Simulation summary

trigonal Hf2WS2Se4 (P3m1, No. 156) by r2SCAN+rVV10 -> volume of the conventional unit cell (9 atoms) 209.2 Å³, volume per atom 23.24 Å³